First-principles data

With DFT (r2SCAN), we obtain for MnFeIrGe [Pmn21] a closest Fe–Ge contact distance of 2.56 Å, a closest Ir–Ge contact distance of 2.56 Å and a closest Mn–Ir contact distance of 2.58 Å.
With TPSSh, we obtain for Na2InGaSe4 [I-42m] a calculated minimum direct band gap of 1.797 eV.
With SevenNet-0 (machine-learned potential), we obtain for orthorhombic K2PdF3Br [Amm2] a softest optical mode frequency at q = 0 (negative if unstable) of 21.84 cm^-1.
With DFT (r2SCAN), we obtain for Ba4GaSn [P-1] a shear modulus μ of 9.2 GPa, an E-modulus of 23.3 GPa, a Poisson ratio of 0.27, a mass density of 4.51 g cm⁻³, a hydrostatic bulk modulus of 16.0 GPa and a universal elastic anisotropy index of 0.96.
Calculations on orthorhombic ordered In0.75Ga0.25P0.75As0.25 [Amm2] (+3% biaxial strain in the (001) plane) with SevenNet-0 (machine-learned potential) yield a softest optical mode frequency at q = 0 (negative if unstable) of 57.29 cm^-1.
Calculations on orthorhombic Ti5CrMn6 [Immm] (at 7.5 GPa) with DFT (r2SCAN) yield a lattice parameter a of 4.106 Å, a unit cell dimension b of 5.803 Å, a unit-cell edge length c of 12.28 Å, a mass density of 7.051 g cm⁻³, a nearest-neighbor distance averaged over all atoms of 2.469 Å and a shortest bond length from Mn to its first coordination sphere of 2.440 Å.
With DFT (r2SCAN), we obtain for Pt2AuGa4 [C2/m] a ρ × λ (worst axis) of 18.1 ×10⁻¹⁶ Ω m².
With DFT (r2SCAN), we obtain for malayaite (CaSnSiO5) a peak center of the strongest Raman line of 319 cm^-1, a percentage share of the strongest Raman line in the spectrum's area of 26, a scattering efficiency of the strongest Raman line of 45 ×10⁻⁹ per cm per sr, a Raman efficiency summed over all modes of 180 ×10⁻⁹ per cm per sr and an average electronic permittivity εel of 3.21.
Calculations on Cl_O in rhombohedral Li7NbO6 [R3] (site 9b at 0.05 0.35 0.93) with r2SCAN with HSE06 band edges (remark: further charges may be stable; The perfect crystal gains by a distortion that a defect or a carrier set off in another calculation, so it is probably unstable at 0 K, and these numbers are for the undistorted form) yield a number of unpaired spins in charge state +1 of 0.00 and a number of unpaired spins in charge state 0 of 1.
With r2SCAN+SOC, we obtain for the (101) surface of tetragonal Ta3WRu2 [P4/mmm] (9.0 Å film) a DOS within ~0.2 eV of EF of 0.754 states/eV per atom.
Calculations on Se on Ga's site in amorphous InGaZnO4 (mean over sites) with hybrid DFT (HSE06) (remark: this method failed its lab check; a learned potential made the glass) yield an effective electron–electron correlation energy U (charge state +2) of -0.93 eV and an effective electron–electron correlation energy U (charge state +1) of 2.83 eV.
With DFT (r2SCAN), we obtain for Pt2Cu3Zn4 [C2/m] a Fermi-level density of states g(EF) in the presence of SOC of 0.25 per eV per atom and a cohesive energy including spin-orbit coupling of 3.43 eV/atom.
Calculations on the (100) surface of U2Pd2In [P4/mbm] (3.7 Å film) with DFT (PBEsol) yield a surface energy σ of 1.6 J/m2.
Calculations on tetragonal Au5Bi4 [I4/mmm] with DFT (r2SCAN) yield a heat of formation of 0.1 eV/atom.
Calculations on quaternary Heusler MnFeCoGa [F-43m] (+1.5% biaxial strain in the (001) plane) with WC yield a DOS within ~0.2 eV of EF of 0.894 states/eV per atom, a mean Fermi speed of 1.150 10⁵ m/s, a spin polarization near the Fermi level of 88.88 % and a maximum site-projected spin moment of 2.536 μ_B.
Calculations on tetragonal CdSn4S2Te3 [I4/mmm] with r2SCAN+SOC (remark: doubtful: it includes the strain energy of another functional's geometry) yield a heat of formation of -0.3 eV/atom.